DFT results

Q: What does MS-B86bl give for Hf4SSe5Te2 (Pm)?
A: The calculated energy gap is 0.00 eV.

Q: What does HSE give for Sb8Te9 (R-3m)?
A: The calculated energy gap is 0.00 eV.

Task: estimate the r2SCAN+rVV10 result for CdRb2S4Th (P2/m).
Answer: calculated energy gap 2.38 eV

Task: estimate the HSE12 result for Pb2SnSrTe4 (P4/mmm) (+1.5% shear strain between [110] and [001]).
Answer: calculated energy gap 1.07 eV

Task: estimate the HSE result for 2H-I2Pb.
Answer: calculated energy gap 2.93 eV
Measurements on I2Pb (P-3m1) find a band gap of 2.32 eV (hexagonal, 298 K).

Task: estimate the PBEsol+DMFT result for Ga4MnNi (P4/mmm).
Answer: calculated energy gap 0.00 eV

Q: What does HSE give for GaRh2Se4 (Fd-3m)?
A: The calculated energy gap is 0.00 eV.

Task: estimate the HSE result for Mg4SeTe4Zn (Cm) (+2.25% biaxial strain in the (001) plane, other dimensions held).
Answer: calculated energy gap 2.70 eV

Task: estimate the HSE result for Au2Pd2Zn (C2/m).
Answer: calculated energy gap 0.00 eV

Task: estimate the r2SCAN+rVV10 result for PtTe3V2 (R-3c).
Answer: calculated energy gap 0.00 eV

Task: estimate the r²SCAN result for BCMo2 (Cmcm).
Answer: calculated energy gap 0.00 eV
In experiments on BCMo2 (Cmcm), the band gap is 0 eV (a metal, no gap).

Q: What does r2SCAN+rVV10 give for La2SbSe (R-3m)?
A: The calculated energy gap is 0.00 eV.

Q: What does SG4 give for Cd2GeSiAs4 (I-4) (at 3 GPa)?
A: The calculated energy gap is 0.46 eV.

Task: estimate the HSE result for BeMoO4 (P-1).
Answer: calculated energy gap 4.96 eV

Task: estimate the HSE result for Sn2P2Te5 (P-3m1).
Answer: calculated energy gap 0.19 eV

Task: estimate the HSE result for As2NaO7Yb (C2).
Answer: calculated energy gap 5.21 eV

Q: What does HSEsol give for O6PbRu2 (P-31m)?
A: The calculated energy gap is 0.00 eV.

Q: What does r2SCAN+rVV10 give for BeSb2F12 (P1)?
A: The calculated energy gap is 5.44 eV.

Q: What does HSE give for P2S6Zr (C2/m)?
A: The calculated energy gap is 1.73 eV.

Task: estimate the HSE result for PbS3SeSr3 (P4/nmm).
Answer: calculated energy gap 1.52 eV

Q: What does r²SCAN give for Cd4MgTe7Zn2 (Imm2) (-1% uniaxial strain along [100])?
A: The calculated energy gap is 1.42 eV.

Q: What does HSE give for C18H30O2 (P-1)?
A: The calculated energy gap is 4.40 eV.

Task: estimate the HSE result for a disordered solid solution of (Cu0.875Au0.125)2O (Pn-3m).
Answer: calculated energy gap 1.85 eV

Task: estimate the r2SCAN+rVV10 result for Au2MoPd2Te5 (P1).
Answer: calculated energy gap 0.00 eV

Task: estimate the r²SCAN result for Ac2CrO8Te (P-1).
Answer: calculated energy gap 0.65 eV

Q: What does HSE give for Ag3CuZnBeSi2Se7S (P1)?
A: The calculated energy gap is 2.26 eV.

Q: What does DD-r2SCANH with spin-orbit coupling give for chlorargyrite (AgCl) (on the r2SCAN structure)?
A: The calculated energy gap is 3.22 eV.
As measured, it has a band gap of 3.2 eV (rock-salt, 300 K, indirect).

Q: What does HSE06+D3(BJ) give for Ga2In2S3Te3 (Cm)?
A: The calculated energy gap is 0.98 eV.

Q: What does HSE give for NbScSi2 (P2/c)?
A: The calculated energy gap is 0.00 eV.

Q: What does HSE give for Li2O4SiZn (Pmn21)?
A: The calculated energy gap is 5.88 eV.

Task: estimate the HSE result for BaNiO6Ru (P312).
Answer: calculated energy gap 1.45 eV

Q: What does HSE give for MnWF6 (R-3)?
A: The calculated energy gap is 2.05 eV.